Calculated properties

Stillinger-Weber (force field) run on HgTe2Zn (space group P3m1) finished: atomic volume = 30.9 Å3/atom
r2SCAN run on CuNiScZn (space group F-43m) finished: electron-phonon coupling parameter = 0.597, electron mean free path (EMFP) at 300 K = 4.112 nm
r2SCAN+rVV10 run on Ge3O4Sn (space group P1), biaxial ε∥ = +2.25%, (001) plane finished: lowest ω_opt(Γ) (< 0 if imaginary) = 92.04 cm^-1
r2SCAN run on Ba3Ir2O9Zn (space group P63/mmc) finished: DOS-weighted average phonon frequency ωav = 281 cm^-1, Debye temperature ΘD based on the mean phonon frequency ⟨ω⟩ = 539 K, maximum phonon gap = 57 cm^-1, ZPE = 52.3 meV/atom, constant-volume specific heat capacity at 298 K = 0.310 kJ/(kg K)
r2SCAN+rVV10 run on Br6CsTa (space group R-3), (0001) surface finished: γ_surf = 0.22 J m-2
r2SCAN run on Ba2Ga3GeIn4 (space group P-4m2) finished: absorptive part of the interband relative permittivity at 3 eV = 16, absorptive part of the interband relative permittivity at 5 eV = 4.7
HSE06 run on Ta3Mo2 (space group I4/mmm), neutral Mo vacancy, 25-atom cell finished: density of states within about 0.4 eV of the Fermi energy = 0.773 states/eV per atom
vdW-DF-C09 run on CdMgSSe (space group R3m), cell parameters taken from MgZnSSe finished: CBM effective mass = 0.17 mₑ